r²SCAN run on CaLaPd6B (F-43m), (110) surface finished: vacuum work function = 3.85 eV
r²SCAN run on Mg5O6Zn (Pmmm), chlorine at the oxygen position (site 3 of 4), site fraction 1/24 finished: a = 3.024 Å, b-axis lattice constant = 4.253 Å, lattice constant c = 9.104 Å, average distance from the impurity site to the 6 nearest atoms = 2.350 Å, volume change per atom = 4.654 %
r²SCAN run on B2O6SiSr (R-3) finished: c_V(298 K) = 0.624 kJ/(kg K)
r²SCAN run on AlHf3Zn2 (P4/mmm) finished: CIE 1976 lightness = 78, a* (CIELAB colour) = 1, b* value = 2, CIELAB chroma C* = 2